r²SCAN+U run on K4MnMo4O15 (P-3), at 300 K finished: median heat-carrier MFP = 13 nm, v_median of heat-carrying phonons = 2.0 km/s, median relaxation time τ of the heat carriers = 4.5 ps
r2SCAN run on LiTa3Os4 (P4/mmm), (001) surface finished: E_surf = 3.0 J/m2
PET-MAD-S 1.6+D3(BJ) (machine-learned potential) run on At3 La1 (Cmcm) (remark: without LO-TO splitting) finished: maximum zone-center phonon frequency (no LO-TO splitting) = 127 1/cm
r2SCAN run on WAl4 intermetallic (Cm), temperature: 600 K finished: median heat-carrier MFP = 15 nm, v_median of heat-carrying phonons = 3.3 km/s, median relaxation time τ of the heat carriers = 4.2 ps
PET-OMAD-S (machine-learned potential) run on MgHf2In intermetallic (P4/mmm) finished: average volume per atom = 21 A^3/atom
r²SCAN+rVV10 run on Cs2Mn3S4 (cesium manganese sulfide) (Ibam) finished: ratio of bulk to shear moduli (K/G) = 1.65, speed of sound (longitudinal) = 3.82 km/s, transverse speed of sound = 2.21 km/s, mean sound velocity v_m = 2.46 km/s, Debye temp. = 248 K, minimum lattice thermal conductivity = 0.53 W/(m·K)
r2SCAN run on La2Ni3InGe4 (lanthanum nickel indium germanide) (P-4m2) finished: n(La 5d) per atom summed over filled states = 2.3, E_F-referenced center of mass of the occupied La 5d partial DOS = -2.84 eV, n(La 4f) per atom summed over filled states = 0.2, E_F-referenced center of mass of the occupied La 4f partial DOS = -1.81 eV, n(Ni 3d) per atom summed over filled states = 8.9, E_F-referenced center of mass of the occupied Ni 3d partial DOS = -1.92 eV
r²SCAN+rVV10 run on BaLa5P6 (C2/m) finished: R(450 nm) = 26 %, R(550 nm) = 27 %, R(633 nm) = 27 %, R(650 nm) = 28 %
r2SCAN run on TaMo2N3 (tantalum molybdenum nitride) (R32) finished: c33 = 761.2 GPa, c44 = 160.7 GPa, Poisson's ratio (Voigt–Reuss–Hill average) = 0.270, polycrystalline longitudinal elastic wave velocity v_l = 7.504 km/s, aggregate shear-wave velocity V_S = 4.213 km/s, θ_D from the mean sound velocity = 641.1 K
r²SCAN with HSE06 band edges run on breyite (CaSiO3), native oxygen interstitial (O_i) finished: number of unpaired electrons (q = +2) = 0.00, number of unpaired electrons (q = +1) = 1, number of unpaired electrons (q = 0) = 0.00, number of unpaired electrons (q = -1) = 1, number of unpaired electrons (q = -2) = 0.00
PBEsol run on La2Bi2In2O (I4/mmm) finished: formation energy per atom = -0.7 eV/atom
r²SCAN+rVV10 run on Br2 F1 Fr3 (Cmcm) finished: calculated E_gap = 3.9 eV
r²SCAN shifted to the HSE06 gap + SOC run on CsKPtF6 (cesium potassium platinum fluoride) (P-31c) finished: refractive index at 589 nm (E ⊥ c) = 1.48, refractive index n in the crystallographic c direction at λ = 589 nm = 1.47
rVV10 run on Hf2 Pt1 S3 Se1 Te2 (Cm) finished: formation energy per atom = -0.9 eV/atom
r²SCAN+U run on SrAgNiF6 (strontium silver nickel fluoride) (P2_1/c) finished: effective density of states in the valence band at 300 K = 8.8e+19 cm⁻³, energy separation to the next valence band of the same spin = 0.16 eV, energy distance to the opposite-spin VBM = 0.48 eV
r2SCAN run on Ti4MnFe intermetallic (P4/mmm) finished: T_MFA = 1040 K, Curie-Weiss temperature θ_CW = 993 K